Crystal & Space group & Functional & Result \\
\hline
LiCdBO3 & P-1 & DFT-r2SCAN & total spin moment per formula unit 0.00 μB \\
K2Pa2PuTe6 & C2/m & r2SCAN+rVV10 & magnetic moment 8.00 μB/formula unit \\
BaCd2InSn & P4/nmm & DFT-r2SCAN & magnetic moment 0.00 μB/formula unit \\
InGaS$_2$ & #12 & DFT-r2SCAN & total magnetic moment 0.00 μB per formula unit \\
RhPd$_{12}$Cu$_3$ & #123 & DFT-r2SCAN & total spin moment per formula unit 4.12 μB \\
ferroelectric orthorhombic zirconium oxide & - & DFT-PBE & magnetic moment 0.00 μB per formula unit \\
CaFe$_8$In$_4$V$_2$O$_{24}$ & #164 & r2SCAN+U & total spin moment per formula unit 0.00 μB \\
SrPt3Si2 & P6/mmm & DFT-r2SCAN & total magnetic moment per formula unit 0.00 μ_B \\